Calculated properties

## Al3Fe6HfZr2 (space group Immm, No. 71)
MACE-MPA-0 (machine-learned potential) results
cell volume V (24 atoms): 335.4 Å³